According to DFT-LDA, ScSbO$_{4}$ in P2$_{1}$/c has a calculated smallest direct gap of 2.330 eV.
At the r2SCAN meta-GGA level, Y$_{2}$MoO$_{12}$Se$_{3}$ in P-1 shows a stiffness coefficient c$_{24}$ of -0.1 GPa, a stiffness coefficient c$_{25}$ of 7.6 GPa, a stiffness coefficient c$_{26}$ of -7.8 GPa, a stiffness coefficient c$_{34}$ of -0.9 GPa, a stiffness coefficient c$_{35}$ of -2.5 GPa and a stiffness coefficient c$_{36}$ of -3.7 GPa.
At the r²SCAN+rVV10 level, Pa$_{2}$Se$_{4}$Br in Ima2 shows a density of states at the Fermi level with spin-orbit coupling of 0.48 per eV per atom.
At the r2SCAN meta-GGA level, Cu2ZrTeSe2 in C2/m shows a conduction-band effective mass of 0.71 m0.
According to r²SCAN+rVV10, Y$_{2}$Bi$_{12}$O$_{26}$Te$_{5}$Se$_{2}$ in Fmm2 has an enthalpy of formation of -1.5 eV atom⁻¹.
At the r2SCAN meta-GGA level, Zn$_{5}$PdCa$_{6}$ in Cmmm shows an enthalpy of formation of -0.3 eV atom⁻¹.
At the r2SCAN meta-GGA level, Nb2FeNiSn2 in I-42d shows an electric field gradient V$_{zz}$ at Nb of -2.76 ×10²¹ V/m², an electric field gradient asymmetry η at the niobium nucleus of 0.78, an abs(C$_{Q}$) for Nb of 21.4 MHz, a frequency of the uppermost Nb NQR line of 3.38 MHz, an electric field gradient V$_{zz}$ at Fe of 0.87 ×10²¹ V/m² and an electric field gradient asymmetry η at the iron nucleus of 0.00.
At the r2SCAN meta-GGA level, lithium barium hydride (LiBaH$_{3}$) in Pm-3m shows a volumetric mass density of 3.82 g/cc, a decomposition energy ΔE$_{d}$ (compound minus competing phases) of -58 meV per atom and an E$_{coh}$ per atom of 2.75 eV atom⁻¹. As measured, LiBaH3 (Pm-3m) has a density of 3.756 g/cm³ (perovskite, X-ray powder diffraction).
At the r2SCAN meta-GGA level, the (011) surface of ordered Ta$_{0.2}$Nb$_{0.8}$C in Immm (terminated by C over Ta) shows a work function Φ of 4.6 eV.
At the r²SCAN+rVV10 level, glassy Ge$_{31}$S$_{36}$Te$_{33}$ (remark: a learned potential made the glass; this method failed its lab check; its conductivities tend to be low) shows a thermal conductivity (Allen-Feldman, 100 K) of 0.127 W m⁻¹ K⁻¹, a thermal conductivity (Allen-Feldman, 150 K) of 0.136 W m⁻¹ K⁻¹, a thermal conductivity (Allen-Feldman, 200 K) of 0.141 W m⁻¹ K⁻¹, a thermal conductivity (Allen-Feldman, 250 K) of 0.143 W m⁻¹ K⁻¹, a thermal conductivity (Allen-Feldman, 400 K) of 0.146 W m⁻¹ K⁻¹ and a thermal conductivity (Allen-Feldman, 500 K) of 0.147 W m⁻¹ K⁻¹.
At the HSE06 hybrid DFT level, MgCa$_{2}$Li$_{4}$Si$_{2}$N$_{6}$ in C2/m shows a calculated minimum vertical gap between the valence and conduction bands of 4.63 eV and a calculated band gap with SOC of 4.59 eV.
At the r2SCAN meta-GGA level, LuTa3O9 in Pnma shows an atomisation energy per atom including spin-orbit effects of 7.29 eV atom⁻¹.